Formula  Space group  System  experiment  Method  Remark  Result
YAg$_{2}$Ge$_{2}$  I4/mmm  -  -  r2SCAN  -  shear modulus 41.8 GPa; Young's modulus 109 GPa; Poisson ratio 0.30; density 7.62 g/cm³; hydrostatic bulk modulus 92.7 GPa; universal anisotropy index 0.08
NaAlO$_{2}$  P4$_{1}$2$_{1}$2  -  NaAlO2 (Pna21): refractive index 1.566 (at 589 nm)  r2SCAN  -  electronic permittivity 2.48; ionic permittivity 3.55; refractive index 1.57; birefringence 0.015; reflectance below the gap 0.050; electronic polarisability 3.92 Å³ per formula unit
Ba$_{3}$Lu$_{2}$O$_{6}$  I4/mmm  negative charge carriers (e⁻)  -  r2SCAN + spin-orbit coupling  -  highest power factor over relaxation time (300 K) 5.6 ×10¹⁰ W/(m K² s); highest power factor over relaxation time (600 K) 11 ×10¹⁰ W/(m K² s); highest power factor over relaxation time (900 K) 16 ×10¹⁰ W/(m K² s)
HoAu$_{4}$  I4/m  -  -  r2SCAN  -  reflectance (450 nm) 55 %; reflectance (550 nm) 58 %; reflectance (633 nm) 60 %; reflectance (650 nm) 61 %
hexagonal zirconium(0001)/monoclinic indium germanate (110) stack  -  -  -  r2SCAN+rVV10  this method failed a lab check: work of separation  work of separation 3.92 J/m²
SiSeS  P2$_{1}$  -  -  rVV10  -  highest zone-centre vibration of the computed cell 532.2 cm⁻¹; energy of mixing from SiS2 and SiSe2 in the P21/c structure 5.880 meV/atom
C12H14O16Zn3  P-1  (001) surface, ending in HO over O, from the bulk band edges  -  HSE06  -  surface electron affinity 1.43 eV
CuInHfSe$_{4}$  Imma  -  -  r2SCAN  -  mean electron mass 0.30 electron masses